When Ta2Si (I4/mcm) is calculated with PET-OMat-S (machine-learned potential), the volume of the unit cell (Z = 4) is 194.3 Å³.
When Hf3ZrS5Te3 (P3m1) is calculated with rev-vdW-DF2, the unit cell volume is 299.2 Å³ and the number of formula units Z is 1.
We ran r²SCAN on Ta4V4Fe3Co (P4/nbm) and found that its unit cell volume is 337.5 Å³ and its number of formula units Z is 2.
We ran r²SCAN+U on Ac3Ni2AlO9 (P-3m1) and found that its unit cell volume (Z = 1) is 176.8 Å³ and its volume per atom is 11.79 Å³.